Q: What does r2SCAN+U give for IrFeCa<sub>2</sub>O<sub>6</sub> [C2/m]?
A: The ΔE<sub>hull</sub> is 25 meV atom⁻¹, the density of states at the Fermi level is 0.26 per eV per atom, the bare Sommerfeld coefficient is 6.1 mJ/(mol K²), the D<sub>calc</sub> is 6.14 g/cm^3 and the formation energy with SOC is -2.152 eV per atom.

Q: What does r²SCAN give for La2AgGaS5 [Cmc21]?
A: The constant-volume heat capacity (Cv, 50 K) is 71.1 J/(mol K), the constant-volume heat capacity (Cv, 100 K) is 138.6 J/(mol K), the constant-volume heat capacity (Cv, 200 K) is 192.6 J/(mol K), the constant-volume heat capacity (Cv, 298 K) is 208.8 J/(mol K), the constant-volume heat capacity (Cv, 600 K) is 220.5 J/(mol K) and the constant-volume heat capacity (Cv, 1000 K) is 223.2 J/(mol K).

Q: What does r²SCAN give for Al<sub>3</sub>Pt<sub>4</sub>Y<sub>2</sub>Ge [P-4m2]?
A: The ΔE<sub>hull</sub> is 55 meV atom⁻¹, the E<sub>coh</sub> is 5.71 eV per atom, the density of states at the Fermi level is 0.33 per eV per atom, the bare Sommerfeld coefficient is 7.7 mJ/(mol K²), the D<sub>calc</sub> is 10.18 g/cm^3 and the formation energy with SOC is -1.138 eV per atom.

Task: estimate the r²SCAN result for TiNb10 [C2/m].
Answer: ΔE<sub>hull</sub> 12 meV atom⁻¹, E<sub>coh</sub> 6.26 eV per atom, density of states at the Fermi level 1.44 per eV per atom, bare Sommerfeld coefficient 37.4 mJ/(mol K²) and D<sub>calc</sub> 8.22 g/cm^3